First-principles data

r²SCAN predicts that tetragonal BiAgPd2 (P4/mmm) has a volume-normalized absorption cross section of a small nanosphere in water (400–700 nm) of 16 μm²/μm³ and a volume-normalized absorption cross section of a small nanosphere in water (700–1350 nm) of 5.1 μm²/μm³.
r²SCAN gives tetragonal Ru5Ti4Ge (P4/mmm) a volume-normalized absorption cross section of a small nanosphere in water (400–700 nm) of 6.2 μm²/μm³ and a volume-normalized absorption cross section of a small nanosphere in water (700–1350 nm) of 2.2 μm²/μm³.
r²SCAN predicts that orthorhombic V3B4 (Immm) has a volume-normalized absorption cross section of a small nanosphere in water (400–700 nm) of 13 μm²/μm³ and a volume-normalized absorption cross section of a small nanosphere in water (700–1350 nm) of 5.3 μm²/μm³.
r²SCAN predicts that cubic Bi2Pt3S2 (I213) has a volume-normalized absorption cross section of a small nanosphere in water (400–700 nm) of 16 μm²/μm³ and a volume-normalized absorption cross section of a small nanosphere in water (700–1350 nm) of 5.9 μm²/μm³.